Hf2TiNi2Pt2As4 (space group Pm) by DFT-r2SCAN => plasma frequency 1.13 eV, rms Fermi velocity 1.76 ×10⁵ m/s, resistivity times mean free path 71.5 ×10⁻¹⁶ Ω m², lowest plasma frequency 0.66 eV, highest plasma frequency 1.37 eV, resistivity times mean free path along best axis 49.7 ×10⁻¹⁶ Ω m²